Calculated properties

At the r²SCAN level, trigonal In3Fe2 in P-3m1 shows an elastic constant C13 of 32.57 GPa, an elastic constant C33 of 165.2 GPa, an elastic constant C44 of 34.71 GPa, a largest spin moment on one atom of 2.717 μB, an orbital moment of the most magnetic element of 0.079 μB and a Poisson's ratio (Hill average) of 0.334. According to WC, tetragonal BiCa4S2Cl in I4/mmm has an elastic constant C13 of 16.60 GPa, an elastic constant C33 of 98.46 GPa, an elastic constant C44 of 21.95 GPa, a Poisson's ratio (Hill average) of 0.235, a longitudinal speed of sound in a polycrystal of 4.753 km/s and a transverse speed of sound in a polycrystal of 2.797 km/s. At the AM05 level, tetragonal AgLiCl2 in P-4m2 shows an elastic constant C13 of 24.68 GPa, an elastic constant C33 of 29.80 GPa, an elastic constant C44 of 9.72 GPa, a Poisson's ratio (Hill average) of 0.396, a longitudinal speed of sound in a polycrystal of 3.241 km/s and a transverse speed of sound in a polycrystal of 1.347 km/s. According to GGA-PBEsol, rhombohedral CdPdMgBa in R3m has an elastic constant C13 of 19.52 GPa, an elastic constant C33 of 51.43 GPa, an elastic constant C44 of 11.97 GPa, a Poisson's ratio (Hill average) of 0.314, a longitudinal speed of sound in a polycrystal of 3.190 km/s and a transverse speed of sound in a polycrystal of 1.661 km/s.